[r2SCAN+rVV10 shifted to the HSE06 gap] Cs3Pb2NpS6 (C2/m): refractive index along c* at a wavelength of 589 nm = 2.50, refractive index at 589 nm for light polarized at 44° to b = 2.87, refractive index n at 44° from [100] (λ = 589 nm) = 3.00
[r2SCAN+rVV10 shifted to the HSE06 gap] Cs3Cd2InBr8 (P-3m1): ordinary refractive index at 589 nm = 1.94, index of refraction for c-polarized light (589 nm) = 2.03
[r2SCAN+rVV10 shifted to the HSE06 gap] tetragonal Fr2 S4 U1 (I4/mmm): ordinary refractive index at 589 nm = 1.52, index of refraction for c-polarized light (589 nm) = 3.11
[r2SCAN+rVV10 shifted to the HSE06 gap] triclinic C32H36N2O4S2 (P-1): refractive index at 589 nm for light polarized at 38° to b = 1.61, principal index of refraction at λ = 589 nm with vibration direction 44° from c = 1.87, refractive index n at 36° from [100] (λ = 589 nm) = 2.45
[r2SCAN shifted to the HSE06 gap] trigonal Nb1 O6 Pb1 Ta1 (P-31c): ordinary refractive index at 589 nm = 2.27, index of refraction for c-polarized light (589 nm) = 2.22
[r2SCAN+rVV10 shifted to the HSE06 gap] Cs2CeNp2S6 (C2/m): refractive index along c* at a wavelength of 589 nm = 2.06, refractive index n at 31° from [100] (λ = 589 nm) = 2.56, refractive index at 589 nm for light polarized at 31° to b = 3.33
[r2SCAN+rVV10 shifted to the HSE06 gap] monoclinic Ca1 O6 Te2 Zn1 (C2/c): refractive index at 589 nm for light polarized along b = 1.89, refractive index n at 27° from [100] (λ = 589 nm) = 1.89, principal index of refraction at λ = 589 nm with vibration direction 35° from c = 1.96
[r2SCAN+rVV10 shifted to the HSE06 gap] rhombohedral Au1 Te2 Y1 (R3m): ordinary refractive index at 589 nm = 3.79, index of refraction for c-polarized light (589 nm) = 4.34
[r2SCAN+U+rVV10 shifted to the HSE06 gap] trigonal Br6 Ce1 Mn1 (P-31m): ordinary refractive index at 589 nm = 2.21, index of refraction for c-polarized light (589 nm) = 2.91
[r2SCAN+rVV10 shifted to the HSE06 gap] C18H10N2S2 (Pmn21): n_a(589 nm) = 2.33, refractive index at 589 nm for light polarized along b = 2.29, index of refraction for c-polarized light (589 nm) = 1.80
[r2SCAN shifted to the HSE06 gap] trigonal Ir1 O6 Pd1 Sr1 (P-31c): ordinary refractive index at 589 nm = 3.28, index of refraction for c-polarized light (589 nm) = 2.62
[r2SCAN+rVV10 shifted to the HSE06 gap] triclinic C14H13CuN3OS (P-1): refractive index at 589 nm for light polarized at 40° to b = 1.63, refractive index n at 17° from [100] (λ = 589 nm) = 2.02, principal index of refraction at λ = 589 nm with vibration direction 43° from c = 2.17
[r2SCAN+rVV10 shifted to the HSE06 gap] K2BeSiSe4 (Fddd): n_a(589 nm) = 2.23, refractive index at 589 nm for light polarized along b = 2.13, index of refraction for c-polarized light (589 nm) = 2.10
[r2SCAN+rVV10 shifted to the HSE06 gap] orthorhombic Br1 H1 Mg1 (Pbca): n_a(589 nm) = 1.90, refractive index at 589 nm for light polarized along b = 1.89, index of refraction for c-polarized light (589 nm) = 1.88
[r2SCAN+rVV10 shifted to the HSE06 gap] NaCa2PbCl8 (P2/m): refractive index n at 17° from [100] (λ = 589 nm) = 1.52, refractive index at 589 nm for light polarized along b = 1.67, principal index of refraction at λ = 589 nm with vibration direction 17° from c = 1.78
[r2SCAN+rVV10 shifted to the HSE06 gap] NaBiTe2 (R-3m): ordinary refractive index at 589 nm = 5.60, index of refraction for c-polarized light (589 nm) = 4.17